formula	symmetry	case	functional	remark	mean atomic volume [Å³/atom]
ZnSn3	No. 139	-	DFT-HSE06	doubtful: it relaxed to a cell whose proportions differ from the given one's by over 8%	24.8
strontium orthostannate	No. 138	+0.5% strain applied along the [001] axis	rigid-ion Morse (force field)	doubtful	15.1
NbCo4Ga3	R-3m	-	DFT-r2SCAN	-	12.4
BaSr3H6Br2	No. 8	-	DFT-r2SCAN	-	19.1